Simulation summary

orthorhombic Ag2ICl2 (Immm, orthorhombic) by HSE06+D3 -> unit cell volume (Z = 2) 252.8 Å³
cubic SnTe (Pm-3m, cubic) by PET-MAD-S 1.6 (machine-learned potential) -> volume of the conventional unit cell (2 atoms) 58.65 Å³
PbPt(SO4)2 (C2/m) by DFT (r2SCAN) -> volume of the conventional unit cell (Z = 2) 351.8 Å³
orthorhombic Ta3W4Ru (Pmm2, orthorhombic) by OFR2 -> unit cell volume 131.5 Å³, number of formula units Z 1, volume per atom 16.43 Å³
hexagonal Sm3NiAlS7 (P63, hexagonal) by DFT-PBE -> unit cell volume (Z = 2) 509.5 Å³
chalcopyrite CdGeAs2 by HSE06+D3 -> volume of the conventional unit cell (16 atoms) 387.7 Å³, volume per atom 24.23 Å³
orthorhombic ZnNiGeO4 (Imma, orthorhombic) by r2SCAN+U -> cell volume V (28 atoms) 286.7 Å³, volume per atom 10.24 Å³
monoclinic Cu2SiSe3 (Cc, monoclinic) by DFT (r2SCAN) -> volume of the unit cell 495.4 Å³, number of formula units Z 4
rhombohedral SrBaNH (R3m, rhombohedral) by PET-OMAD-S (machine-learned potential) -> unit-cell volume (hexagonal axes) 252.3 Å³, number of formula units Z 3
stishovite (SiO2) (P42/mnm, tetragonal) by DFT-PBE -> unit cell volume 48.04 Å³, number of formula units Z 2, volume per atom 8.007 Å³
rhombohedral TaCrC2 (R-3m, rhombohedral) by SevenNet-l3i5 (machine-learned potential) -> cell volume (hexagonal axes, 12 atoms) 118.7 Å³
tetragonal Cu2ZnI4 (I-42m, tetragonal) by PET-MAD-S 1.6 (machine-learned potential) -> volume of the conventional unit cell 434.3 Å³, number of atoms in the cell 14
tetragonal Cs2LiLaCl6 (I4/mmm, tetragonal) by PET-OMat-S (machine-learned potential) -> conventional cell volume (Z = 2) 637.7 Å³, volume per atom 31.88 Å³
Ba2CaAu (Pmmn) by DFT-PBEsol -> cell volume V (8 atoms) 333.5 Å³
Sc5GeTe4 (I4/m) by r2SCAN+rVV10 -> volume of the conventional unit cell 487.8 Å³, number of atoms in the cell 20, volume per atom 24.39 Å³
monoclinic SbAs2Se6 (C2/c, monoclinic) by DFT (r2SCAN) -> conventional cell volume (36 atoms) 953.3 Å³
Ge7Si (Amm2) by revPBE -> conventional cell volume 385.2 Å³, number of atoms in the cell 16, volume per atom 24.07 Å³
tetragonal CsRbMg2Sb2 (P4mm, tetragonal) by DFT-PBEsol -> unit cell volume 206.6 Å³, number of atoms in the cell 6
trigonal TiBCl (P-3m1, trigonal) by r2SCAN+rVV10 -> unit cell volume (6 atoms) 80.88 Å³, volume per atom 13.48 Å³
cubic AuSb2 (Fm-3m, cubic) by CHGNet 0.3.0 (machine-learned potential) -> conventional cell volume (12 atoms) 317.3 Å³
monoclinic Li6Rh4Pd4Pt4Ge3Si3 (C2/m, monoclinic) by r2SCAN+rVV10 -> volume of the conventional unit cell (48 atoms) 616.3 Å³, volume per atom 12.84 Å³
tetragonal MgAu6Zn (P4/mmm, tetragonal) by DFT-PBEsol -> unit cell volume 132.4 Å³, number of formula units Z 1, volume per atom 16.55 Å³
orthorhombic YMoN3 (Ama2, orthorhombic) by hybrid DFT (HSE06) -> cell volume 289.3 Å³, number of atoms in the cell 20, volume per atom 14.47 Å³
rhombohedral Bi2MnFeO6 (R3, rhombohedral) by MACE-MPA-0 (machine-learned potential) -> conventional cell volume (hexagonal axes, Z = 3) 380.1 Å³